Computed values

Within r2SCAN with the gap of HSE06, with independent particles, CaLa$_4$O$_{13}$Si$_3$ in P6$_3$ is found to have a film's extinction coefficient k at 365 nm of 0.00 and a film's refractive index n at 365 nm of 1.89.
Within r2SCAN, with independent particles, CoGeMn in P6$_3$mc is found to have a film's extinction coefficient k at 365 nm of 2.34 and a film's refractive index n at 365 nm of 2.48.
Within r2SCAN+rVV10 with the gap of HSE06, with independent particles, AgScTe2 in P3m1 is found to have a film's extinction coefficient k at 365 nm of 1.34 and a film's refractive index n at 365 nm of 3.37.
Within r2SCAN, with independent particles, AsGeTa in C2/m is found to have a film's extinction coefficient k at 365 nm of 2.33 and a film's refractive index n at 365 nm of 3.51.